Computed values

dreyerite (bismuth vanadate)
functional: HSE
theoretical smallest valence-to-conduction band separation at the same k-point: 3.74 eV
theoretical E$_g$ (with SOC): 3.47 eV